Simulation summary

* orthorhombic intermetallic LaScGa (Pnma): r2SCAN unit cell volume 313.6 Å³, number of atoms in the cell 12, volume per atom 26.13 Å³
* Ta2NbTiSi4 (Pmm2): r2SCAN volume of the conventional unit cell (Z = 1) 124.6 Å³
* Na6AsPS4Se4 (P1): vdW-DF2 conventional cell volume 406.2 Å³, number of atoms in the cell 16
* beta-copper(II) pyroarsenate: PBE volume of the conventional unit cell 293.4 Å³, number of atoms in the cell 22, volume per atom 13.34 Å³